[r2SCAN+rVV10] CuPtCl4 in Pbam: magnetization M = 0.00 μB per atom
[DFT-r2SCAN] Pd2RhO4 in C2/m: average spin moment per Rh atom including induced moments = 0.93 μB